compound; symmetry; method; result
Ce2AlTaN5; Cmc21; r²SCAN; total magnetization per formula unit 0.00 μB
LiCdBO3; P-1; r2SCANh; magnetic moment 0.00 μB per formula unit
MgZnSi2As4; I-4, tetragonal; r2SCAN+rVV10; magnetic moment per formula unit 0.00 μB
InPb2; P-3m1, trigonal; r²SCAN; magnetic moment 0.00 μB/formula unit
ZnMo2O6; P1, triclinic; r²SCAN; total magnetic moment 0.00 μB per formula unit
Ba2Gd2Si4O13; C2/c, monoclinic; r²SCAN; total spin moment per formula unit 0.00 μB
KMo2Br11; P-1, triclinic; r2SCAN+U+rVV10; net magnetisation 2.00 μB per formula unit
MnFe2Ge; F-43m, cubic; r²SCAN; net magnetisation 8.50 μB per formula unit
K8Bi2Te; Immm, orthorhombic; HSE; net moment 0.00 μB/formula unit
NiTi2O5; C2/c, monoclinic; r2SCAN+U; magnetic moment 0.00 μB per formula unit
Sr2Hf7O16; R-3; r²SCAN; total spin moment 0.00 μB per formula unit
Cs2NaLaP2; P21/m, monoclinic; r²SCAN; net magnetic moment 0.00 μB per formula unit
LiCa2Ta3O10; I-4m2, tetragonal; r²SCAN; magnetic moment per formula unit 0.00 μB
Hf2Ta2Ni4ZnSn3; P-42m; r²SCAN; net magnetic moment 0.00 μB/formula unit
TiMn2S6; P-3m1; rVV10; magnetic moment 5.90 μB/formula unit
VAl; Cmmm; r²SCAN; net moment per formula unit 0.00 μB